DFT results

La2Zn2Ge (C2/m) was studied in r²SCAN, where its distance between the nearest zinc and germanium atoms equals 2.57 Å and its distance between the nearest lanthanum and zinc atoms equals 3.13 Å.

Ba$_{3}$NF$_{3}$ (#11) was studied in r²SCAN, where its distance between the nearest barium and fluorine atoms equals 2.58 Å and its distance between the nearest barium and nitrogen atoms equals 2.73 Å.

PmCuOS (#129) was studied in r²SCAN, where its distance between the nearest promethium and oxygen atoms equals 2.30 Å and its distance between the nearest copper and sulfur atoms equals 2.40 Å.

Within r²SCAN, Ga$_{4}$Al$_{3}$ (#176) is found to have a distance between the nearest gallium and aluminum atoms of 2.73 Å and a nearest-neighbour spacing d(Ga–Ga) of 2.77 Å.

Pd3Cu2Au6 (P-1) was studied in r²SCAN, where its distance between the nearest palladium and copper atoms equals 2.71 Å, its distance between the nearest copper and gold atoms equals 2.74 Å, its distance between the nearest palladium and gold atoms equals 2.76 Å and its nearest-neighbour spacing d(Au–Au) equals 2.77 Å.

Within r2SCAN+rVV10, ordered GeSe$_{0.25}$S$_{0.75}$ (#6) is found to have a distance between the nearest germanium and sulfur atoms of 2.36 Å and a distance between the nearest germanium and selenium atoms of 2.52 Å.

Within r²SCAN, Ba$_{2}$RhH$_{5}$ (#107) is found to have a distance between the nearest rhodium and hydrogen atoms of 1.68 Å and a distance between the nearest barium and hydrogen atoms of 2.82 Å.

Within r²SCAN, SrLa$_{2}$MgRh (#123) is found to have a distance between the nearest magnesium and rhodium atoms of 2.75 Å, a distance between the nearest lanthanum and rhodium atoms of 2.78 Å and a distance between the nearest strontium and lanthanum atoms of 3.91 Å.

PtC10N2H8Br2Cl2 (P-1) was studied in r2SCAN+rVV10, where its distance between the nearest hydrogen and carbon atoms equals 1.08 Å, its distance between the nearest nitrogen and carbon atoms equals 1.35 Å, its nearest-neighbour spacing d(C–C) equals 1.38 Å, its distance between the nearest carbon and bromine atoms equals 1.89 Å, its distance between the nearest nitrogen and platinum atoms equals 2.01 Å and its distance between the nearest platinum and chlorine atoms equals 2.31 Å.

Within r²SCAN, EuY$_{3}$S$_{6}$ (#11) is found to have a distance between the nearest yttrium and sulfur atoms of 2.68 Å and a distance between the nearest europium and sulfur atoms of 2.89 Å.

Within r²SCAN, Hf$_{2}$CoPdCu$_{2}$Al$_{2}$ (#115) is found to have a distance between the nearest hafnium and cobalt atoms of 2.65 Å, a distance between the nearest hafnium and copper atoms of 2.65 Å, a distance between the nearest cobalt and aluminum atoms of 2.66 Å, a distance between the nearest copper and aluminum atoms of 2.66 Å and a distance between the nearest palladium and aluminum atoms of 2.71 Å.

Within r2SCAN+rVV10, C10H12N2O10S2Zn (P21/c) is found to have a distance between the nearest zinc and oxygen atoms of 2.05 Å.